Calculated properties

| compound | space group | method | result |
|---|---|---|---|
| FeB-type titanium monoboride | - | BLYP | unit cell volume 87.52 Å³; number of atoms in the cell 8 |
| rutile GeO2 | P42/mnm | rigid-ion Morse (force field) | cell volume (Z = 2) 56.42 Å³ |
| KAg$_2$BS$_3$ | P$\bar{1}$, triclinic | r2SCAN+rVV10 | unit-cell volume 288.5 Å³; number of formula units Z 2 |
| cubic perovskite barium ruthenium trioxide | - | GGA-PBE | conventional cell volume 66.15 Å³; number of atoms in the cell 5; volume per atom 13.23 Å³ |